Computed values

CrB-type CoY (space group Cmcm, no. 63); PBEsol+DMFT; Sommerfeld parameter γ 6.542 mJ/(mol K²)